First-principles data

When InGaTe2 (space group P4/mmm, tetragonal) is calculated with r2SCAN+D3(BJ), the cell volume V is 109.5 Å³, the number of formula units Z is 1 and the volume per atom is 27.38 Å³.
When YScAl4N6 (space group Cm) is calculated with PBE, the cell volume (24 atoms) is 245.1 Å³.